crystal  symmetry  method  lowest principal value of ρ$_e$-ph at 300 K from the r2SCAN functional [μΩ-cm]  r2SCAN electrical resistivity anisotropy ratio (max/min)  phonon contribution to the resistivity at 77 K (Ziman formula, r2SCAN meta-GGA) [μΩ-cm]  phonon-limited temperature coefficient of resistivity α (r2SCAN, 300 K) [% per K]  r2SCAN Drude scattering time τ at 300 K [fs]  intraband plasma energy at the r2SCAN level [eV]
MgZrGa$_2$  P4/mmm  DFT-r2SCAN  8.31  1.19  1.33  0.367  17.4  5.51